DFT results

crystal; space group; functional; result
BiSn5Se7; Cmcm, No. 63; r2SCAN+rVV10; "mean Bader atomic volume of bismuth 25.6 Å^3; mean Bader atomic volume of tin 22.4 Å^3; mean Bader atomic volume of selenium 30.3 Å^3"
TlTh2(PO4)3; C2/c, No. 15; r2SCAN meta-GGA; "mean Bader atomic volume of thallium 28.8 Å^3; mean Bader atomic volume of thorium 16.9 Å^3; mean Bader atomic volume of phosphorus 2.8 Å^3; mean Bader atomic volume of oxygen 14.6 Å^3"
Mg2PdPt; Fm-3m, No. 225; r2SCAN meta-GGA; "mean Bader atomic volume of magnesium 5.2 Å^3; mean Bader atomic volume of palladium 23.0 Å^3; mean Bader atomic volume of platinum 28.7 Å^3"
NaYNiWO6; P21; r2SCAN+U; "mean Bader atomic volume of sodium 7.9 Å^3; mean Bader atomic volume of yttrium 11.8 Å^3; mean Bader atomic volume of nickel 8.8 Å^3; mean Bader atomic volume of tungsten 8.6 Å^3; mean Bader atomic volume of oxygen 12.7 Å^3"